r²SCAN predicts that LaCu5Si3 (Cmcm, orthorhombic) has a lightness in the CIE L*a*b* color space of 79, a colour parameter a* of -2, a b* value of 5 and a C* (CIELAB color) of 5. r²SCAN gives Co5NiAl6 (Cmmm, orthorhombic) an ω_p of 4.39 eV, a root mean square (RMS) electron velocity on the Fermi surface of 6.06 ×10⁵ m/s, a ρ·λ of 16.2 ×10⁻¹⁶ Ω m², a min. plasma freq. of 2.96 eV, a highest plasma frequency ω_p in any direction of 5.04 eV and a ρ_0λ along the best axis of 12.0 ×10⁻¹⁶ Ω m². r²SCAN predicts that BaMgBe2(BO3)2F2 (P-3c1) has a V_zz at the B nucleus of 2.71 ×10²¹ V/m², an asymmetry parameter of the electric field gradient at B of 0.00, a magnitude of the B quadrupole coupling constant of 2.66 MHz, a frequency of the uppermost B NQR line of 1.33 MHz, a V_zz at the O nucleus of 6.16 ×10²¹ V/m² and an asymmetry parameter of the electric field gradient at O of 0.79. r²SCAN gives MgHg6Te7 (R3m, rhombohedral) (-1.6% strain applied along the [0001] axis) (remark: without LO-TO splitting) a highest phonon wavenumber at q = 0 (without LO–TO splitting) of 258 cm-1. PBE0-1/3 gives InAl3P4 (P-4m2, tetragonal) (at 0.5 GPa) a calculated band gap E_g of 3.33 eV. GGA-PBEsol gives Sn2Ge2SSe3 (I4/mmm, tetragonal) (at 4 GPa) a mean atomic volume of 22.1 Å3/atom. r²SCAN predicts that Mg5Au (Cmcm, orthorhombic) has an elastic stiffness C44 of 39.4 GPa, an elastic stiffness C55 of 25.4 GPa and an elastic stiffness C66 of 23.3 GPa. r2SCAN with spin–orbit coupling predicts that conduction-band electrons in Tl2TiO3 (Pnma, orthorhombic) has a Seebeck coefficient at 600 K and a carrier concentration of 1e+18 cm⁻³ of -498 μV K⁻¹, a Seebeck coefficient at 600 K and a carrier concentration of 1e+19 cm⁻³ of -304 μV K⁻¹, a Seebeck coefficient at 600 K and a carrier concentration of 1e+20 cm⁻³ of -146 μV K⁻¹ and a Seebeck coefficient at 600 K and a carrier concentration of 1e+21 cm⁻³ of -66 μV K⁻¹. PET-OMAD-S (machine-learned potential) gives MgCdZn4Te6 (P3m1, trigonal) (remark: without LO-TO splitting) a highest phonon wavenumber at q = 0 (without LO–TO splitting) of 282 cm-1. r2SCAN+rVV10 gives RbHf2Br9 (P2/c, monoclinic) (300 K) a cubic force at classical thermal amplitudes (% of harmonic) of 19, a four-phonon scattering as a percentage of all scattering of heat-carrying phonons of 20 and a percentage of lattice thermal conductivity from wave-like tunnelling of 36. r²SCAN predicts that Rh3Cu2Ag2 (Amm2) has a near-Fermi-level density of states (DOS, window half-width ≈ 0.4 eV) of 0.828 states/eV per atom, a spin polarization near E_F of -16.00 %, a largest local magnetic moment (spin contribution) of 0.685 μ_B and a relative energy vs. Cmcm ordering of -14.44 meV atom⁻¹. r²SCAN gives YRh6Ge4 (P-6m2, hexagonal) a K_0 of 197 GPa.